GdIn3 (Pm-3m), (110) surface, ending in GdIn over 2 In by r2SCAN → vacuum work function 3.3 eV
rhombohedral ZrTi₃Se₈ (#166), ultrathin sheet, 2 ML by rVV10 → vacuum work function 5.5 eV
hexagonal ScAl₃ (#194), (101̄0) face, a half layer of Al termination above Sc₂Al₂ by r2SCAN → vacuum work function 3.8 eV
MnCoTe2 (P-4m2), sheet, 2 layers by LDA (remark: doubtful) → vacuum work function 4.5 eV